First-principles data

According to r2SCAN+rVV10, Cu2TiF8 (C2/m) has a density of 4.17 g/cm³.